We ran r2SCAN+rVV10 on Co4Al3Si (space group Im-3m) and found that its density of electronic states g(E) within roughly 0.4 eV on either side of the Fermi level is 0.377 states/eV per atom, its DOS spin polarization near E_F is 55.85 %, its highest spin magnetic moment among all atomic sites is 0.539 Bohr magnetons and its mixing enthalpy with respect to Pm3̄m CoSi and Pm3̄m CoAl is -45.32 meV/atom.

When NbZrW₂C₄ (space group Imma) (Imma configuration, 62% heteroatomic pairs) is calculated with SCAN+rVV10, the density of electronic states g(E) within roughly 0.4 eV on either side of the Fermi level is 0.373 states/eV per atom.

We ran r2SCAN+SOC on Sn_Al in Fe₄AlSi₃ (space group P4/mmm) (sublattice concentration 1/4) and found that its density of electronic states g(E) within roughly 0.4 eV on either side of the Fermi level is 0.254 states/eV per atom.

We ran DFT (LDA) on v_N× (site 6 of 7) in Ga₃Al₅N₇As (space group Cm) (supercell of 32 atoms) and found that its density of electronic states g(E) within roughly 0.4 eV on either side of the Fermi level is 0.094 states/eV per atom.

When WV₂S₂Se₄ (space group P3m1) (spin-unpolarized) is calculated with r2SCAN+D3(BJ), the density of electronic states g(E) within roughly 0.4 eV on either side of the Fermi level is 0.508 states/eV per atom.

We ran DFT-PBEsol on Sc4Ag2MgCu (space group Amm2) (1 + 1 superlattice) and found that its density of electronic states g(E) within roughly 0.4 eV on either side of the Fermi level is 0.938 states/eV per atom.

When SnGe₂Si (space group Pmm2) is calculated with DFT (LDA), the density of electronic states g(E) within roughly 0.4 eV on either side of the Fermi level is 0.046 states/eV per atom and the highest zone-center phonon frequency of the computed cell is 371.0 cm-1.

We ran SOGGA on Li substituting for Nb in Nb3Se4 (space group P63/m) (1 in 12) and found that its density of electronic states g(E) within roughly 0.4 eV on either side of the Fermi level is 0.409 states/eV per atom.

When Al substituting for Sn (site 1 of 3) in Bi2Sn3As6 (space group Cm) (1 in 9) is calculated with DFT (LDA), the density of electronic states g(E) within roughly 0.4 eV on either side of the Fermi level is 0.288 states/eV per atom.

We ran r2SCAN+rVV10 on CrFePt2Pd2Cu2 (space group C222) (remark: not the ground state) and found that its density of electronic states g(E) within roughly 0.4 eV on either side of the Fermi level is 0.581 states/eV per atom, its DOS spin polarization near E_F is 19.34 % and its highest spin magnetic moment among all atomic sites is 3.487 Bohr magnetons.

When TaW3S7Te (space group P3m1) (+1.5% uniaxial strain along [11-20]) is calculated with r2SCAN+D3(BJ), the density of electronic states g(E) within roughly 0.4 eV on either side of the Fermi level is 0.197 states/eV per atom, the E_strain is 2.709 meV/atom and the uniaxial tensile stress (negative in compression) is 3.008 GPa.

When BaLuP₂O₈ (space group P3̄m1) is calculated with hybrid DFT (HSE06), the density of electronic states g(E) within roughly 0.4 eV on either side of the Fermi level is 0.662 states/eV per atom.

We ran DFT (r2SCAN) on VGe₂ (space group I4/mmm) and found that its density of electronic states g(E) within roughly 0.4 eV on either side of the Fermi level is 0.450 states/eV per atom.

We ran SCAN+rVV10 on Sc₂HfZr₃Zn₆ (space group I4mm) and found that its density of electronic states g(E) within roughly 0.4 eV on either side of the Fermi level is 0.659 states/eV per atom.

When Te_Sc× (12-fold site) in Sc₅Te₄ (space group I4/m) (supercell of 27 atoms) is calculated with DFT-PBEsol, the density of electronic states g(E) within roughly 0.4 eV on either side of the Fermi level is 0.945 states/eV per atom.

When a vanadium-for-Ti substitution in LaTiAlGe₂ (space group I4̄m2) (sublattice concentration 1/5) is calculated with HISS, the density of electronic states g(E) within roughly 0.4 eV on either side of the Fermi level is 0.352 states/eV per atom, the DOS spin polarization near E_F is -3.64 %, the total magnetization of the cell is 0.407 Bohr magnetons and the highest spin magnetic moment among all atomic sites is 2.704 Bohr magnetons.

We ran DFT (r2SCAN) on Sn_Ti (14-fold site) in Ti₄GeN₂ (space group Cmcm) (sublattice concentration 1/24) and found that its density of electronic states g(E) within roughly 0.4 eV on either side of the Fermi level is 0.496 states/eV per atom.

We ran DFT (r2SCAN) on PdAuSb₄ (space group P4/mmm) and found that its density of electronic states g(E) within roughly 0.4 eV on either side of the Fermi level is 0.382 states/eV per atom, its elastic modulus C11 is 95.68 GPa, its elastic modulus C12 is 87.53 GPa, its elastic modulus C13 is 75.94 GPa, its elastic modulus C33 is 108.3 GPa and its elastic modulus C44 is -0.47 GPa.

When Ta₂Ge (space group I4/mcm) is calculated with r2SCAN+SOC, the density of electronic states g(E) within roughly 0.4 eV on either side of the Fermi level is 0.496 states/eV per atom.

When In_Y (site 1 of 2) in Y₆SiS₅ (space group C2/m) (sublattice concentration 1/18) is calculated with DFT-PBEsol, the density of electronic states g(E) within roughly 0.4 eV on either side of the Fermi level is 0.341 states/eV per atom.

We ran BEEF-vdW on v_Ag× in BaLa₃Ag₄ (space group P4/mmm) (supercell of 32 atoms) and found that its density of electronic states g(E) within roughly 0.4 eV on either side of the Fermi level is 1.162 states/eV per atom.

We ran r2SCAN+SOC on Nb₇Rh₆ (space group R3̄m) and found that its density of electronic states g(E) within roughly 0.4 eV on either side of the Fermi level is 0.855 states/eV per atom.

When v_Te× in TiPd₉Te₂ (space group P4/mmm) (supercell of 24 atoms) is calculated with r2SCAN+rVV10+SOC, the density of electronic states g(E) within roughly 0.4 eV on either side of the Fermi level is 0.770 states/eV per atom.

When MgTiRh₄Zn₂ (space group I4̄m2) is calculated with DFT (r2SCAN), the density of electronic states g(E) within roughly 0.4 eV on either side of the Fermi level is 0.382 states/eV per atom and the total energy minus that of the P4/mmm configuration in which 100% of pairs are unlike is 12.76 meV/atom.